Simulation summary

Na (Im-3m, #229); revPBE; unit cell volume: 76.66 Å³; number of atoms in the cell: 2; volume per atom: 38.33 Å³
ε-ZrH2 (I4/mmm); DFT-LDA; unit-cell volume: 52.73 Å³; number of atoms in the cell: 6
ordered Cd₀.₇₅Zn₀.₂₅S (P-43m, #215); r2SCANh; conventional cell volume: 189.7 Å³; number of atoms in the cell: 8
Hf4C3 (R-3m); MACE-MPA-0 (machine-learned potential); unit cell volume (hexagonal axes, Z = 3): 301.1 Å³